DFT results

1. monoclinic tetraboron carbide (B4C) (Cm): r²SCAN temperature coefficient of the conduction band edge at 300 K (fixed lattice) -0.12 meV/K, conduction band edge shift due to zero-point motion in a fixed cell -114 meV, conduction band edge shift at 300 K (fixed lattice) -128 meV
2. CuAlTe2 (I-42d): r²SCAN temperature coefficient of the conduction band edge at 300 K (fixed lattice) -0.33 meV/K, conduction band edge shift due to zero-point motion in a fixed cell -31 meV, conduction band edge shift at 300 K (fixed lattice) -109 meV
3. chalcopyrite copper aluminum selenide (I-42d): r²SCAN VBM shift per unit temperature at 300 K excluding lattice expansion 0.01 meV/K, zero-point renormalization of the valence band maximum at fixed lattice parameters 23 meV, VB edge energy shift ΔEv at 300 K excluding lattice expansion 20 meV
4. quartz (silicon(IV) oxide) (P3_221): r²SCAN VBM shift per unit temperature at 300 K excluding lattice expansion 0.37 meV/K, zero-point renormalization of the valence band maximum at fixed lattice parameters 452 meV, VB edge energy shift ΔEv at 300 K excluding lattice expansion 512 meV